| crystal | space group | theory | theoretical band gap [eV] |
|---|---|---|---|
| orthorhombic cesium thallium iodide CsTl$_{4}$I$_{5}$ | Cmmm, #65 | HSE06 | 2.7 |